Calculated properties

Within DFT (r2SCAN), Pb4SeBr6 (Imm2) is found to have a powder d of 5.47 pm/V, a largest d with pump and harmonic polarised alike of 9.33 pm/V and a Miller ratio of 0.040 pm/V.